Calculated properties

formula	space group	case	theory	remark	result
hexagonal TiTaSi (titanium tantalum silicide)	P-62m	-	r²SCAN	-	shear modulus 104 GPa; Young's modulus 264 GPa; Poisson ratio 0.27; density 9.09 g/cm³; hydrostatic bulk modulus 190 GPa; universal anisotropy index 0.16
tetragonal Sn2GeSi	I-42d	-	r²SCAN	-	mean Bader basin volume (Sn) 28.9 Å³; mean Bader basin volume (Ge) 27.9 Å³; mean Bader basin volume (Si) 26.2 Å³
Pt5NiZn4	P4/mmm	-	WC	-	density of states within about 0.2 eV of the Fermi level 0.580 states/eV per atom; largest spin moment on one atom 0.677 μB
monoclinic Y4C7 (yttrium carbide)	P21/c	positive charge carriers (holes)	r2SCAN + SOC	The undoped crystal's own electrons and holes change the coefficient by 10 μV/K or more up to 10¹⁹ per cm³ at 900 K, and the second set's often at heavier doping and lower temperature too. Those values hang on the gap, and on giving electrons and holes the same relaxation time. r2SCAN usually makes a gap too narrow. HSE06 gives these bands a gap of 1.19 eV	Seebeck coefficient at 300 K (doping 1e+18 per cm³) 474 μV/K; Seebeck coefficient at 300 K (doping 1e+19 per cm³) 284 μV/K; Seebeck coefficient at 300 K (doping 1e+20 per cm³) 137 μV/K
tetragonal MgZn3Se4 (magnesium zinc selenide)	I-42m	(110) slab, top layer Zn2Se2, then MgZnSe2, from the bulk band edges	r²SCAN	-	surface ionization energy 6.25 eV
cubic Pa3PuO8 (protactinium plutonium oxide)	Pm-3m	-	HSE06	-	theoretical band gap 0.25 eV
Nd3Ru4Ge13	Pm-3n	-	r²SCAN	-	bulk modulus 117 GPa
Ni10Ga3Al3	Pm	-	r²SCAN	-	electrons per atom (filled shells, Ni 3d) 8.9; band centre from the Fermi level (filled shells, Ni 3d) -2.22 eV; electrons per atom (filled shells, Ga 4s) 1.2; band centre from the Fermi level (filled shells, Ga 4s) -7.81 eV; electrons per atom (filled shells, Ga 4p) 2.5; band centre from the Fermi level (filled shells, Ga 4p) -4.61 eV
PdPtS2	Pmmm	at 600 K	r²SCAN	-	frequency below which heat is carried (50%) 67 cm-1; frequency below which heat is carried (90%) 133 cm-1
monoclinic K2NaZn2H5C4O14	P21/c	-	r2SCAN+rVV10	-	electron density of states mass 0.68 m_e; effective density of conduction states at 300 K 1.4e+19 per cm³; distance to the next conduction band 0.56 eV; hole mass 10 m_e; hole density of states mass 8.0 m_e; effective density of valence states at 300 K 5.7e+20 per cm³
C6H8O4Zn	P-1	holes	r2SCAN + SOC	The holes are so heavy that they may hop rather than move in bands, which the calculation assumes	Seebeck coefficient at 600 K (doping 1e+18 per cm³) 747 μV/K; Seebeck coefficient at 600 K (doping 1e+19 per cm³) 549 μV/K; Seebeck coefficient at 600 K (doping 1e+20 per cm³) 351 μV/K; Seebeck coefficient at 600 K (doping 1e+21 per cm³) 159 μV/K
tetragonal Nb-In compound Nb5In	P4/mmm	-	r²SCAN	without LO-TO splitting	highest zone-center phonon frequency 220 cm-1